Calculated properties

[DFT-r2SCAN] TiSi2GeO8 (P-1): unit-cell volume (12 atoms) = 105.8 Å³
[PBE+U] Mn3AlB6O15 (R3): unit-cell volume (hexagonal axes) = 873.0 Å³, number of formula units Z = 3
[DFT-r2SCAN] HfNi2Si2 (I4/mmm): unit-cell volume = 133.3 Å³, number of formula units Z = 2
[MACE-MPA-0 (machine-learned potential)] TiNi2Al (Fm-3m): unit-cell volume = 203.4 Å³, number of atoms in the cell = 16